Calculated properties

G0W0 from r²SCAN predicts that Ta2CoAl8 (P4/mmm) has a τ_e at 2 eV (G₀W₀) of 5.1 fs, a G0W0 electron inelastic scattering length at 2 eV of 2.7 nm, a G0W0 electron inelastic scattering length at 5 eV of 1.0 nm, a hot-hole lifetime at 2 eV (G0W0) of 7.1 fs and a hole IMFP at 2 eV (G0W0) of 2.2 nm. G0W0 from r²SCAN gives Sn2SbAs3 (P-3m1, trigonal) (start: r²SCAN) a τ_e at 2 eV (G₀W₀) of 11.3 fs, a G0W0 electron inelastic scattering length at 2 eV of 14.3 nm, a hot-hole lifetime at 2 eV (G0W0) of 10.2 fs, a hole IMFP at 2 eV (G0W0) of 10.4 nm and a G0W0 electron inelastic scattering length at 5 eV of 2.9 nm. G0W0 from r²SCAN predicts that CaSn2As2 (R-3m, rhombohedral) has a τ_e at 2 eV (G₀W₀) of 19.6 fs, a G0W0 electron inelastic scattering length at 2 eV of 9.8 nm and a G0W0 electron inelastic scattering length at 5 eV of 1.6 nm. G0W0 from r²SCAN predicts that Sc2Mo (Cmcm, orthorhombic) (start: r²SCAN) has a τ_e at 2 eV (G₀W₀) of 4.2 fs, a G0W0 electron inelastic scattering length at 2 eV of 1.0 nm, a hot-hole lifetime at 2 eV (G0W0) of 2.3 fs, a hole IMFP at 2 eV (G0W0) of 0.4 nm and a G0W0 electron inelastic scattering length at 5 eV of 0.3 nm. G0W0 from r²SCAN gives Hf2GaN (P63/mmc) a τ_e at 2 eV (G₀W₀) of 8.6 fs, a G0W0 electron inelastic scattering length at 2 eV of 4.0 nm, a G0W0 electron inelastic scattering length at 5 eV of 0.8 nm, a hot-hole lifetime at 2 eV (G0W0) of 9.3 fs and a hole IMFP at 2 eV (G0W0) of 2.8 nm. G0W0 from r²SCAN predicts that tetragonal Mo2B (I4/mcm) has a τ_e at 2 eV (G₀W₀) of 7.5 fs, a G0W0 electron inelastic scattering length at 2 eV of 3.2 nm, a G0W0 electron inelastic scattering length at 5 eV of 0.8 nm, a hot-hole lifetime at 2 eV (G0W0) of 9.0 fs and a hole IMFP at 2 eV (G0W0) of 3.6 nm.